Calculated properties

Calculations on YSc2InN4 (space group I4/mmm, tetragonal) (uniaxially strained by +2% along [110]) with HSE06 yield a computed Eg (direct) of 1.707 eV.
With r²SCAN, we obtain for ordered V3Ga0.75Al0.25 (space group Pmmm, orthorhombic) a Drude plasma energy ħΩ_p of 1.59 eV, a Fermi velocity vF (rms) of 1.45 ×10⁵ m/s, an interconnect figure of merit ρλ of 31.3 ×10⁻¹⁶ Ω m², a minimum plasma energy ħω_p of 1.45 eV, a largest principal plasma frequency of 1.81 eV and a resistivity scaling figure of merit ρλ for the best axis of 24.7 ×10⁻¹⁶ Ω m².